Simulation summary

According to HSE06, RbPb2CeCl8 (P2/m) has a largest absolute integrated magnetization in any Ce atomic sphere of 0.98 μ_B.
At the HSE06 level, LiCaMoF6 (P42nm, tetragonal) shows a largest absolute integrated magnetization in any Mo atomic sphere of 1.76 μ_B.
At the HSE06 level, Mg3Co2O7 (Cmc21, orthorhombic) shows a largest absolute integrated magnetization in any Co atomic sphere of 1.02 μ_B.
At the HSE06 level, K3MnO3 (P21/c, monoclinic) shows a largest absolute integrated magnetization in any Mn atomic sphere of 3.11 μ_B.
At the HSE06 level, Na5Co3F12 (P-62m) shows a largest absolute integrated magnetization in any Co atomic sphere of 2.84 μ_B.
According to HSE06, CrBr2 (C2/m, monoclinic) has a largest absolute integrated magnetization in any Cr atomic sphere of 3.56 μ_B.
According to HSE06, Rb3TiCl6 (C2/c) has a largest absolute integrated magnetization in any Ti atomic sphere of 0.83 μ_B.
At the HSE06 level, Y3IrO7 (P21/m, monoclinic) shows a largest absolute integrated magnetization in any Ir atomic sphere of 0.89 μ_B and a largest absolute integrated magnetization in any O atomic sphere of 0.19 μ_B.
At the HSE06 level, SrNF (C2/m) shows a largest absolute integrated magnetization in any N atomic sphere of 0.30 μ_B.
At the HSE06 level, TlCaCo2Br8 (P-1, triclinic) shows a largest absolute integrated magnetization in any Co atomic sphere of 2.63 μ_B and a largest absolute integrated magnetization in any Br atomic sphere of 0.32 μ_B.